Q: What does r2SCAN give for tetragonal CdIn2GeSb4 (I-42m)?
A: The density is 5.601 g/cm³, the mean distance to the nearest neighbour is 2.730 Å, the lattice constant a is 6.482 Å, the lattice constant c is 12.73 Å and the mean distance from the Sb site to its 4 nearest neighbours is 2.791 Å.

Task: estimate the r2SCAN result for monoclinic Ag3ScF7 (Cm).
Answer: density 5.39 g/cm³

Q: What does r2SCAN give for hexagonal RuRh (P-6m2)?
A: The density is 12.45 g/cm³, the mean distance to the nearest neighbour is 2.657 Å, the lattice constant a is 2.703 Å, the lattice constant c is 4.300 Å and the mean distance from the Rh site to its 12 nearest neighbours is 2.680 Å.

Q: What does r2SCAN give for orthorhombic UPdGe (Pnma)?
A: The density is 11.46 g/cm³, the energy above competing phases is -122 meV/atom, the cohesive energy is 5.14 eV/atom and the states at Fermi level is 0.63 per eV per atom.